Calculated properties

[r²SCAN+rVV10] potassium hexafluorotantalate (KTaF6) (space group P42/mcm, #132): total magnetic moment per formula unit = 0.00 μ_B
[EV93] Cs2MnBr6 (space group Fm-3m, #225) (remark: other calculations of this phase find no net moment): net moment per formula unit = 3.00 μB
[r2SCAN] MgRhIn (space group P-62m): magnetic moment = 0.00 μB/formula unit
[LDA] BiVTe4 (space group P-6m2, #187) (remark: another spin order may be lower): magnetic moment per formula unit = 0.60 μB
[LDA] V6ZnAu (space group Pm-3, #200): total magnetic moment = 0.00 μB/formula unit
[r²SCAN+rVV10] MnRh2Ga (space group Fm-3m, #225) (remark: other calculations of this phase find no net moment): total magnetic moment = 4.33 μB per formula unit
[r²SCAN+U] Fe3O2F4 (space group Pm, #6): total magnetic moment per formula unit = 1.00 μ_B
[PBEsol+SOC] FePtNi (space group I4mm, #107) (remark: another spin order may be lower): magnetic moment = 3.67 μB per formula unit
[PBEsol+SOC] NbMoSeTe3 (space group P3m1, #156): magnetic moment per formula unit = 0.04 μB
[r²SCAN-L] Mn2B2Al MAB phase (space group Cmmm) (remark: other calculations of this phase find no net moment): net moment = 0.81 μB/formula unit
[PBEsol+SOC] MnAu4Mg3 (space group I4/mmm, #139) (remark: another spin order may be lower): total magnetic moment = 3.97 μB/formula unit
[PBEsol] spinel nickel germanate (remark: other calculations of this phase find no net moment): total magnetic moment per formula unit = 4.00 μ_B
[r²SCAN+U] CaCo2O4 (space group Pmmn, #59): total magnetic moment = 0.00 μB/formula unit
[r2SCAN] MnFePt2 (space group Pmmm, #47): total magnetic moment = 0.00 μB/formula unit
[r²SCAN+rVV10] Pr3CBr5 (space group P-1, #2) (remark: 4f moments left out): magnetic moment per formula unit = 0.00 μB
[r2SCAN] NiIr2 (space group Immm): total spin moment = 0.00 μB/formula unit
[revPBE] B2 ScIr (space group Pm-3m, #221): total spin moment = 0.00 μB per formula unit
[r2SCAN] SmPaN2 (space group R-3m) (remark: 4f moments left out): net moment = 0.00 μB/formula unit
[r2SCAN] CaHo2Mg2Al15 (space group R-3m) (remark: 4f moments left out): magnetic moment per formula unit = 0.00 μB
[r2SCAN] Ta3B2C (space group Cmmm, #65): total spin moment = 0.00 μB/formula unit
[AM05] MnPdPtNi (space group Pmmm, #47): magnetic moment = 4.57 μB per formula unit
[r2SCAN] VNbO4 (space group Pbcn): total spin moment = 2.00 μB per formula unit
[PBEsol] MnAlH6 (space group R-3, #148) (remark: another spin order may be lower): magnetic moment per formula unit = 2.07 μB
[r²SCAN+U] Mg2Mn3O7 (space group P-1, #2): total magnetic moment = 0.00 μB/formula unit
[r2SCAN] Ta4B3 (space group I-43d, #220): total magnetic moment per formula unit = 0.00 μB
[PBE] cubic double perovskite Ba2CaMoO6: total magnetic moment = 0.00 μB per formula unit
[r²SCAN+rVV10] Cs3CoF6 (space group Fm-3m, #225) (remark: not the ground state): net moment per formula unit = 4.0 μB
[r²SCAN+rVV10] CsSc6Sb2Te7 (space group P-31m, #162): net moment per formula unit = 0.00 μB
[HSE06] Sc3Ru2Fe (space group P4/mmm, #123) (remark: other calculations of this phase find no net moment): total spin moment per formula unit = 2.32 μB
[r2SCAN] SmCu4Ag (space group F-43m, #216) (remark: 4f moments left out): total spin moment = 0.00 μB/formula unit
[r²SCAN+U] NaLa2FeO6 (space group P21/c, #14): magnetic moment = 0.00 μB/formula unit
[r2SCAN] CdNiSnSe4 (space group I-4) (remark: not the ground state): total spin moment = 2.00 μB per formula unit